Formula, Symmetry, Theory, Result
C₃H₈ClNO₂, P2₁2₁2₁, r2SCAN+rVV10, me* (DOS) 15 m_0; electron effective density of states (Nc) at 300 K 1.4e+21 cm^-3; spacing of the two lowest CBs 0.00 eV; hole effective mass 8.1 m_0; valence-band density-of-states effective mass 7.9 m_0; effective density of states for holes at T = 300 K 5.6e+20 cm^-3
NaTiGe(PO₄)₃, R3̄, r2SCAN, me* (DOS) 25 m_0; electron effective density of states (Nc) at 300 K 3.2e+21 cm^-3; spacing of the two lowest CBs 0.00 eV; hole effective mass 19 m_0; valence-band density-of-states effective mass 21 m_0; effective density of states for holes at T = 300 K 2.4e+21 cm^-3
TlZnBe₃F₉, P6̄c2, r2SCAN, me* (DOS) 1.1 m_0; electron effective density of states (Nc) at 300 K 3.1e+19 cm^-3; spacing of the two lowest CBs 1.12 eV; hole effective mass 7.6 m_0; valence-band density-of-states effective mass 11 m_0; effective density of states for holes at T = 300 K 8.7e+20 cm^-3
Sc₂TeO₆, P4₂/mnm, r2SCAN, me* (DOS) 3.4 m_0; electron effective density of states (Nc) at 300 K 1.6e+20 cm^-3; spacing of the two lowest CBs 0.62 eV; hole effective mass 2.0 m_0; valence-band density-of-states effective mass 2.0 m_0; effective density of states for holes at T = 300 K 6.8e+19 cm^-3
Cs₂ZnSn, Cmcm, r2SCAN, me* (DOS) 0.96 m_0; electron effective density of states (Nc) at 300 K 2.4e+19 cm^-3; spacing of the two lowest CBs 0.23 eV; hole effective mass 1.4 m_0; valence-band density-of-states effective mass 1.5 m_0; effective density of states for holes at T = 300 K 4.8e+19 cm^-3
Ca₂MnSb₂, Cmc2₁, r2SCAN+rVV10, me* (DOS) 0.53 m_0; electron effective density of states (Nc) at 300 K 9.7e+18 cm^-3; energy separation to the next conduction band of the same spin 0.41 eV; hole effective mass 0.87 m_0; valence-band density-of-states effective mass 1.4 m_0; effective density of states for holes at T = 300 K 4.1e+19 cm^-3
RbMgAlF₆, Imma, r2SCAN, me* (DOS) 0.54 m_0; electron effective density of states (Nc) at 300 K 9.9e+18 cm^-3; spacing of the two lowest CBs 2.67 eV; hole effective mass 8.7 m_0; valence-band density-of-states effective mass 13 m_0; effective density of states for holes at T = 300 K 1.2e+21 cm^-3
Cs₂GeS₃, C2/m, r2SCAN+rVV10, me* (DOS) 2.2 m_0; electron effective density of states (Nc) at 300 K 8.1e+19 cm^-3; spacing of the two lowest CBs 0.45 eV; hole effective mass 3.6 m_0; valence-band density-of-states effective mass 3.5 m_0; effective density of states for holes at T = 300 K 1.6e+20 cm^-3